DFT results

Crystal, Theory, Remark, Bulk static dielectric constant of the film material along the film normal, Bulk electronic dielectric constant of the film material normal to the interface
film of SiO2(101) (P4_12_12) on hexagonal Co(0001), r²SCAN+rVV10, this method missed its lab check, 4.01, 2.25
film of monoclinic HfZrO4(10-2) on tetragonal TiAl(101), r²SCAN+rVV10, this method missed its lab check, 20.7, 4.86
film of orthorhombic LaScO3(100) on tetragonal IrO2(100), r²SCAN+rVV10, this method missed its lab check, 28.2, 4.65
film of cubic BN(110) on ZrS2 monolayer, r²SCAN+rVV10, this method missed its lab check, 6.94, 4.47
film of orthorhombic LaScO3(100) on cubic FeCo(110), r²SCAN+rVV10, this method missed its lab check, 28.2, 4.65
film of trigonal Si3N4(10-10) on cubic Fe(110), r²SCAN+rVV10, this method missed its lab check, 7.84, 4.07